First-principles data

PBEsol run on CaGa2Se2Te2 (Cccm) finished: formation energy = -0.82 eV per atom
r2SCAN run on SrY4Si3O13 (P6_3) (remark: has imaginary modes) finished: electronic permittivity = 3.39, refractive index = 1.84, birefringence = 0.016, reflectance below the gap = 0.087, electronic polarisability = 27.7 Å³ per formula unit, highest polar longitudinal frequency = 1017 cm-1
r2SCAN run on ZrFeGa (Imma) finished: field gradient Vzz (Zr) = 2.32 ×10²¹ V/m², field gradient's asymmetry (Zr) = 0.80, quadrupole coupling size (Zr) = 9.85 MHz, highest NQR line (Zr) = 2.69 MHz, field gradient Vzz (Fe) = -2.63 ×10²¹ V/m², field gradient's asymmetry (Fe) = 0.15
HSE06 with spin–orbit coupling run on anti-Ruddlesden-Popper Sr4Sb2O (I4/mmm) finished: undoped conductivity over relaxation time (a, 900 K) = 0.0014 ×10¹⁸ per Ω m s, undoped conductivity over relaxation time (c, 900 K) = 0.00039 ×10¹⁸ per Ω m s
HSE06 with spin–orbit coupling run on LiGe2N3 (Cmc2_1), holes finished: highest power factor over relaxation time (300 K) = 27 ×10¹⁰ W/(m K² s), highest power factor over relaxation time (600 K) = 41 ×10¹⁰ W/(m K² s), highest power factor over relaxation time (900 K) = 43 ×10¹⁰ W/(m K² s)
r2SCAN run on Au4Ga4Sn3 (Immm), 119Sn Mössbauer spectrum finished: mean isomer shift against CaSnO3 or SnO2 = 2.89 mm/s
r²SCAN+rVV10 run on Cs10CrO5(N3)5F (P1), (001) surface, no spin (remark: perhaps lowered by a distortion) finished: surface energy = 0.24 J/m²
r²SCAN with HSE06 band edges run on BaNbSbO6 (P-31c), O interstitial (O_i) finished: unpaired electrons (charge +3) = 1, unpaired electrons (charge +2) = 0.00, unpaired electrons (charge +1) = 1, unpaired electrons (charge 0) = 0.00, unpaired electrons (charge -2) = 0.00